Calculated properties

Zr$_{8}$CoPd$_{3}$ in P4/mmm, #123, on the lattice of Ti8CoPd3; PBEsol+DMFT; Sommerfeld coefficient: 25.97 mJ/(mol K²)